Calculated properties

- iridium tin sulfide Ir3Sn2S2 [R-3m]: PW91 unit-cell volume (hexagonal axes, 21 atoms) 393.9 Å³
- In5P2As3 [Imm2]: DFT (LDA) unit-cell volume (20 atoms) 530.2 Å³